Simulation summary

* Bi4MgSe7 [P-3m1, #164]: r2SCAN+rVV10 total spin moment 0.00 μB/formula unit
* CNTc4 [P-6m2, #187]: DFT (r2SCAN) total magnetic moment per formula unit 0.00 μB
* Gd8H3K8N3O13 [R-3m, #166]: DFT (r2SCAN) (remark: the magnetic order is undecided) net magnetic moment 7.0 μB per formula unit
* Co6IrRh5Ta4 [I-4m2, #119]: DFT (r2SCAN) total spin moment 6.15 μB per formula unit
* Cu5Ni4 [I4/mmm, #139]: DFT (LDA) net moment 0.12 μB/formula unit
* La3BiO6 [Ia-3]: hybrid DFT (HSE06) magnetic moment 0.00 μB per formula unit
* Sr5Fe6O18 [R3m]: DFT (r2SCAN) total magnetic moment 10.00 μB per formula unit
* O12Ru2Sr7 [P2_12_12, #18]: DFT (r2SCAN) M_tot per f.u. 0.00 Bohr magnetons